At the r2SCAN+rVV10 level, C16H38Cl2CuN6O8 (P-1, no. 2) shows a depth of the other spin channel's band edge below the valence band maximum of 0.88 eV and an E_CBM(opposite spin) − E_CBM of 3.03 eV.
At the HSE06 hybrid DFT level, Bi3Al5O12 (Ia-3d) shows a computed direct band gap of 4.59 eV, a computed E_g^SOC of 3.81 eV and a computed SOC-corrected minimum direct gap of 3.98 eV.
At the r2SCAN meta-GGA level, RaAg2SiS4 (I222) (on the lattice of RaAg2SiSe4) shows an effective mass of electrons of 0.30 mₑ.
At the r2SCAN meta-GGA level, ZnTa4S8 (F-43m, no. 216) shows a computed direct band gap of 0.28 eV and a computed E_g^SOC of 0.27 eV.
According to r2SCAN meta-GGA, ZrTaRu (Cmcm, no. 63) has an elastic stiffness constant C11 of 351 GPa, an elastic stiffness constant C12 of 107 GPa, an elastic stiffness constant C13 of 136 GPa, an elastic stiffness constant C22 of 309 GPa, an elastic stiffness constant C23 of 144 GPa and an elastic stiffness constant C33 of 325 GPa.
According to r2SCAN+rVV10 shifted to the HSE06 gap, C4H10TeS2Br4 (P1) has a n_∞ of 2.17, a high-frequency relative permittivity of 4.72, a RI at 589 nm of 2.38, a static electronic birefringence of 0.053, a refractive-index anisotropy at 589 nm of 0.129 and an Abbe's number of 5.5.
According to HSE06 hybrid DFT, In on Cd's site in Mg2HgCdS4 (I-42m) has a (+/0) level relative to the valence band maximum of 2.55 eV and a (+/0) level's depth below the conduction band minimum of 0.04 eV.
According to r2SCAN meta-GGA, Fe6CoSi (P4/mmm, no. 123) has a bulk modulus of 182 GPa.
According to r2SCAN meta-GGA, CaLuSe2 (R-3m, no. 166) has a mean atomic volume of 24 Å3/atom.
At the HSE06 hybrid DFT level, K3TlF4 (Amm2) shows a computed direct band gap of 5.21 eV, a computed E_g^SOC of 4.29 eV and a computed SOC-corrected minimum direct gap of 4.31 eV.
At the r2SCAN+SOC level, holes in the valence band of B20 PtAl (remark: The undoped crystal's own electrons and holes change the coefficient by 10 μV/K or more up to 10²¹ per cm³ at 300 K, up to 10²¹ at 600 K and up to 10²¹ at 900 K, and the second set's often at heavier doping and lower temperature too. Those values hang on the overlap, and on giving electrons and holes the same relaxation time. HSE06 gives these bands no gap) shows a maximum PF/τ at room temperature of 12 ×10¹⁰ W/(m K² s), a maximum PF/τ at 600 K of 33 ×10¹⁰ W/(m K² s) and a maximum PF/τ at 900 K of 48 ×10¹⁰ W/(m K² s).
At the DFT-LDA level, TiAlH6 (R-3) shows a density of states within about 0.2 eV of the Fermi energy of 0.301 states/eV per atom.
According to r2SCAN+rVV10, Im-3m Mo(110) on Pm-3m CoAl(110), fit 2 has a work per unit area to separate the interface into two free surfaces of 4.90 J m-2, a shortest nearest-neighbour distance across the interface of 2.52 angstrom and a work function of Mo minus that of CoAl of -0.485 eV.
According to SOGGA, SrLaIr (P3m1, no. 156) (remark: doubtful) has an average Fermi velocity of 3.338 10⁵ m/s and an intraband plasma frequency ω_p (E ∥ c) of 2.357 eV.
According to r2SCAN meta-GGA, Sc2HfAs3 (I4/mmm, no. 139) (remark: metallic, and in good metals electrons carry most of the heat) has a ratio of bulk modulus to shear modulus of 1.50, a compressional wave velocity of 5.43 km/s, a transverse sound velocity of 3.23 km/s, an average sound speed v_avg of 3.57 km/s, a Debye temperature of 391 K and a minimum lattice thermal conductivity κ_min of 0.89 W m-1 K-1.
According to r2SCAN+rVV10, ZrH2I6 (C2/c, no. 15) has a magnitude of C_Q(H) of 0.090 MHz and a highest H NQR frequency of 0.068 MHz.
According to r2SCAN meta-GGA, Ba2BiPtO6 (Fm-3m) has a principal component of the electric field gradient at the barium site of 0.00 ×10²¹ V/m², a principal component of the electric field gradient at the bismuth site of 0.00 ×10²¹ V/m², a principal component of the electric field gradient at the platinum site of 0.00 ×10²¹ V/m², a principal component of the electric field gradient at the oxygen site of 14.7 ×10²¹ V/m², an O-site field-gradient asymmetry parameter of 0.00 and a magnitude of C_Q(O) of 9.10 MHz.
According to r2SCAN+rVV10, MgBe2Se3 (Cmc21, no. 36) has a bulk modulus of 69 GPa.
According to DFT-LDA, CPb3 (P3m1, no. 156) has a density of states within about 0.4 eV of the Fermi energy of 0.400 states/eV per atom.
According to r2SCAN+rVV10, I41/amd YSi2(001) on P63mc BeO(10-10) (remark: this method failed a lab check: work of separation) has a work per unit area to separate the interface into two free surfaces of 0.44 J m-2.
At the r2SCAN meta-GGA level, Dy2Ni3Si5 (Ibam, no. 72) shows a ρλ product along the least favorable axis of 37.0 ×10⁻¹⁶ Ω m².
At the DFT-LDA level, MgPt5P (P4/mmm, no. 123) shows a reflectance at a wavelength of 58.4 nm from time-dependent density functional theory of 17.7 %, a reflectance at a wavelength of 30.4 nm from time-dependent density functional theory of 2.03 %, a TD-DFT optical penetration depth δ_p at λ = 58.4 nm of 6.2 nm and a TD-DFT optical penetration depth δ_p at λ = 30.4 nm of 11.3 nm.
According to HSE03, ordered HgGa0.5Al0.5 (C2/m, no. 12) has a mean atomic volume of 21 Å3/atom.
At the r2SCAN+rVV10 level, La6PtSe3S2 (C2/m, no. 12) shows an elastic stiffness constant C46 of -10.2 GPa.